Computed values

MACE-MPA-0 (machine-learned potential) predicts that Ba2CoWO6 in Fm-3m, no. 225 has a unit cell volume (40 atoms) of 564.3 Å³. DFT (r2SCAN) gives PbPdIO6 in C2, no. 5 a volume of the unit cell (Z = 2) of 261.0 Å³. r2SCAN+rVV10 predicts that ZnIn2SnN4 in Pc has a conventional cell volume (16 atoms) of 230.1 Å³ and a volume per atom of 14.38 Å³. DFT (PBEsol) gives LaLuO3 in P3m1 a unit-cell volume of 71.54 Å³ and a number of atoms in the cell of 5. BEEF-vdW gives Mg2AgAlSe4 in I-42m, no. 121 a unit cell volume of 424.0 Å³ and a number of formula units Z of 2. DFT-LDA predicts that TaCo4Al3 in P4/mmm, no. 123 has a volume of the unit cell of 91.94 Å³, a number of atoms in the cell of 8 and a volume per atom of 11.49 Å³. DFT (PBEsol) gives NaAgTe in Cmme, no. 67 a volume of the conventional unit cell of 364.5 Å³ and a number of atoms in the cell of 12. DFT (r2SCAN) predicts that Ag2Al in P4/nmm, no. 129 has a cell volume (Z = 2) of 100.7 Å³.